{"compound": "Hf3CS2", "space_group": "No. 194", "method": "r2SCAN meta-GGA", "cell volume [Å³]": 187.2, "number of formula units Z": 2, "volume per atom [Å³]": 15.60}
{"compound": "Ba2PbF6", "space_group": "Immm", "method": "optB88-vdW", "cell volume V (Z = 2) [Å³]": 338.4}